Calculated properties

r2SCAN predicts that Y3Rh2Sn3 (P-62m) has a reflectance dip wavelength of 470 nm and a dip reflectance of 45 %.

r2SCAN predicts that Ca3Zn4Ge4 (Immm) has an avg. imaginary dielectric constant from band-to-band transitions (800–2500 nm) of 15.5, a ⟨σ_abs⟩/V over the 700–1350 nm band for a small sphere in H₂O of 3.3 μm² per μm³ and a ⟨σ_abs⟩/V over the 400–700 nm band for a small sphere in H₂O of 8.5 μm² per μm³.

r2SCAN gives Ga3AlP2As2 (Pmm2) (under 1 GPa pressure) a maximum distance from Ga to its first-shell neighbors of 2.428 Å and a dilatation ΔV/V of -1.200 %.

HSE06 predicts that In2CrCl4 (I4/mmm) has a calculated VBM–CBM gap of 0.59 eV.